First-principles data

Ba2SrGe2 (Immm, orthorhombic) by r²SCAN → ħω_p 0.91 eV, square root of the mean-square Fermi velocity 3.43 ×10⁵ m/s, ρλ 219 ×10⁻¹⁶ Ω m², lowest Drude plasma frequency 0.69 eV, maximum plasma energy ħω_p 1.08 eV, ρλ product along the best axis 151 ×10⁻¹⁶ Ω m²
Y4BiSe2 (Cmcm, orthorhombic) by r²SCAN+rVV10 → ħω_p 2.03 eV, square root of the mean-square Fermi velocity 3.13 ×10⁵ m/s, ρλ 40.7 ×10⁻¹⁶ Ω m², lowest Drude plasma frequency 1.74 eV, maximum plasma energy ħω_p 2.27 eV, ρλ product along the best axis 33.4 ×10⁻¹⁶ Ω m²